Calculated properties

At the GGA-PBEsol level, PbBe3TeSSe2 in Cm shows a static εr of 14. According to r²SCAN, Zr2Pt2AlBi in I-42d (at 600 K) has an intragranular κ_lat along the a axis (grain size 100 nm) of 2.9 W/mK, a lattice thermal conductivity along the b axis within a single 100 nm grain of 2.9 W/mK and a c-axis κph within one 100 nm crystallite of 2.6 W/mK. According to SevenNet-0 (machine-learned potential), Mg2LiAlTe4 in I-42m has an incompressibility of 30 GPa. According to r2SCAN+rVV10, NaHgAuS2 in Pccm has a ⟨q_Bader⟩(Na) of 0.86 e, a ⟨q_Bader⟩(Hg) of 0.60 e, a ⟨q_Bader⟩(Au) of -0.09 e and a ⟨q_Bader⟩(S) of -0.68 e. According to HISS, CuRh2Zn in I-4m2 has an average DOS within approximately ±0.2 eV of the Fermi level of 0.291 states/eV per atom, a spin polarisation in the vicinity of the Fermi level of 3.69 % and a maximum local spin moment of 0.837 Bohr magnetons. According to r2SCAN+rVV10, an α-Al(110)/orthorhombic indium phosphate (112) junction (remark: this method failed a lab check: work of separation) has an ideal work of separation (W_sep) of 1.65 J m-2. According to r2SCAN+rVV10, C16H14N2O10 in P-1 has an enthalpy of formation of -0.5 eV per atom. According to r²SCAN, Mg2Ti3VS8 in Cm has a bulk/shear modulus ratio of 2.80, a longitudinal wave speed cL of 6.31 km/s, a transverse speed of sound of 3.11 km/s, a mean acoustic wave velocity of 3.49 km/s, a θD of 385 K and a minimum lattice thermal conductivity of 0.96 W/mK. At the r²SCAN level, ScHfSb2 in R-3m shows an electronic density of states at the Fermi level N(EF) of 0.50 per eV per atom. According to HSE, Au2HgSnS2Te2 in Fmm2 has a calculated bandgap of 0.2 eV. At the r²SCAN level, YCu2Sn2 in P4/nmm shows a calculated bandgap of 0.0 eV. According to r²SCAN, Rh4Sn5 in Fmmm has a R(450 nm) of 50 %, a R(550 nm) of 56 %, a R(633 nm) of 59 % and a R(650 nm) of 59 %.